DFT results

crystal, symmetry, system, method, remark, result, lab value
PtPdIn, C2/m, -, PBEsol, -, lowest optical phonon at the zone centre (negative if imaginary) 74.05 cm⁻¹, -
cubic TaCu₃, Pm-3m, -, HSE06, -, lowest optical phonon at the zone centre (negative if imaginary) 88.66 cm⁻¹, -
tetragonal KCoO₂, P4/nmm, -, PBEsol, not the ground state; doubtful: two programs disagree under PBEsol, lowest optical phonon at the zone centre (negative if imaginary) 96.92 cm⁻¹, -
CaScAu2Ga2, P-3m1, -, HSE06, -, lowest optical phonon at the zone centre (negative if imaginary) 64.70 cm⁻¹, -
monoclinic NaCdI₃, C2/m, -, SevenNet-0+D3(BJ) (machine-learned potential), -, lowest optical phonon at the zone centre (negative if imaginary) 22.03 cm⁻¹, -
trigonal Be₂PbS₃, P-3m1, -, PET-OMat-S (machine-learned potential), -, lowest optical phonon at the zone centre (negative if imaginary) -224.5 cm⁻¹, -
trigonal TiAs₂O₆F₂, P-3m1, -, r2SCAN+D3(BJ), -, lowest optical phonon at the zone centre (negative if imaginary) -85.95 cm⁻¹, -
Mn2Ga2S5, P-3m1, -, r2SCAN+rVV10, not the ground state, lowest optical phonon at the zone centre (negative if imaginary) 40.06 cm⁻¹, -
VMoSe3Te, P3m1, on the lattice of TaMoSe3Te, rVV10, -, lowest optical phonon at the zone centre (negative if imaginary) 19.97 cm⁻¹, -
rhombohedral Hg₄MgS₅, R-3m, -, MACE-MPA-0 (machine-learned potential), -, lowest optical phonon at the zone centre (negative if imaginary) -122.0 cm⁻¹, -
orthorhombic ScGa₂N₃, Imm2, -, PET-OMat-S (machine-learned potential), -, lowest optical phonon at the zone centre (negative if imaginary) 162.0 cm⁻¹, -
tetragonal Hf₃ZrO₈, P-4m2, -, PBEsol, -, lowest optical phonon at the zone centre (negative if imaginary) 34.03 cm⁻¹; mean lattice thermal conductivity at 300 K 3.433 W/(m K); lattice thermal conductivity across the c axis at 300 K 3.712 W/(m K); mean lattice thermal conductivity at 300 K with a single isotope of each element 3.436 W/(m K), -
trigonal Ge₂As₂Te₅, P-3m1, "ε_[11-20] = -0.75%, uniaxial", rVV10, -, lowest optical phonon at the zone centre (negative if imaginary) -76.97 cm⁻¹, -
orthorhombic PdNiAuIn, Pmmm, -, rev-vdW-DF2, -, lowest optical phonon at the zone centre (negative if imaginary) 85.66 cm⁻¹, -
monoclinic CoNiCu₈, P2/m, -, r2SCAN, -, lowest optical phonon at the zone centre (negative if imaginary) 69.24 cm⁻¹, -
cubic MgPdCuGa, F-43m, -, PBEsol, -, lowest optical phonon at the zone centre (negative if imaginary) 108.2 cm⁻¹, -
cubic ZnTe, F-43m, "[001], [110] shear strain component = +1.5%", r2SCAN+D3(BJ)-ATM, -, lowest optical phonon at the zone centre (negative if imaginary) 179.2 cm⁻¹; mean electronic relative permittivity 7.835; long-wavelength refractive index (mean over directions) 2.799, "ZnTe (F-43m): refractive index = 3.1 (300 K, near the band gap, on its long-wavelength side); unstrained ZnTe (F-43m): electronic permittivity = 7.3 (optical dielectric constant)"
hexagonal SrHOBr, P6₃mc, -, PET-OMAD-S (machine-learned potential), -, lowest optical phonon at the zone centre (negative if imaginary) 32.62 cm⁻¹, -
orthorhombic AgHg₂BSe₂S₂, Pmn2₁, -, r2SCAN, -, lowest optical phonon at the zone centre (negative if imaginary) 10.04 cm⁻¹, -
Y6PO12, R-3, -, SevenNet-l3i5 (machine-learned potential), -, lowest optical phonon at the zone centre (negative if imaginary) 100.2 cm⁻¹, -
orthorhombic Ti₈PbGe₃, Imm2, at a pressure of 5 GPa, PBEsol, -, lowest optical phonon at the zone centre (negative if imaginary) 92.27 cm⁻¹, -
hexagonal BaCaO₂, P6₃/mmc, -, MACE-MPA-0+D3(BJ) (machine-learned potential), -, lowest optical phonon at the zone centre (negative if imaginary) 67.10 cm⁻¹, -
rhombohedral GaAl₃BAs₅, R3m, "(0001)-plane biaxial strain: -2.25%, cell clamped out of plane", r2SCAN, -, lowest optical phonon at the zone centre (negative if imaginary) 50.62 cm⁻¹, -
monoclinic In₄AsPSb₂, Cm, "[010], [100] shear strain component = +1.2%", PBEsol, -, lowest optical phonon at the zone centre (negative if imaginary) 32.78 cm⁻¹, -
tetragonal Zr₂CuGe, P4/mmm, -, MACE-MPA-0 (machine-learned potential), -, lowest optical phonon at the zone centre (negative if imaginary) -39.82 cm⁻¹, -
MnGeN2, P63/mmc, -, PBEsol, -, lowest optical phonon at the zone centre (negative if imaginary) 62.71 cm⁻¹, -
monoclinic Sn₂TiTe₆, C2/m, -, rVV10, -, lowest optical phonon at the zone centre (negative if imaginary) 24.49 cm⁻¹, -
cubic Nb₂AlMo, Fm-3m, -, PBEsol, -, lowest optical phonon at the zone centre (negative if imaginary) 122.9 cm⁻¹, -
orthorhombic Al₄CO₄, Cmc2₁, +0.5% equibiaxial strain in (001), r2SCAN+D3(BJ)-ATM, -, lowest optical phonon at the zone centre (negative if imaginary) 158.9 cm⁻¹; mean electronic relative permittivity 3.145; long-wavelength refractive index (mean over directions) 1.773, "unstrained Al4CO4 (orthorhombic): refractive index = 2.01 (at 589 nm, greatest principal value)"
monoclinic Na₄AuIBrCl, P2/m, "ε_[001] = -0.8%, uniaxial", r2SCAN, -, lowest optical phonon at the zone centre (negative if imaginary) 37.25 cm⁻¹; mean electronic relative permittivity 3.459; long-wavelength refractive index (mean over directions) 1.860, -
MnP-type PdSi, Pnma, -2.4% biaxial strain in the (100) plane, PET-OMat-S (machine-learned potential), -, lowest optical phonon at the zone centre (negative if imaginary) 81.75 cm⁻¹, -
Mg2GeO4, Fd-3m, -2% biaxial strain in the (001) plane, r2SCAN, -, lowest optical phonon at the zone centre (negative if imaginary) 210.4 cm⁻¹; mean electronic relative permittivity 3.152; long-wavelength refractive index (mean over directions) 1.775; birefringence (extraordinary less ordinary index) 0.019, "unstrained Mg2GeO4 (spinel, Fd-3m): refractive index = 1.768 (at 589 nm)"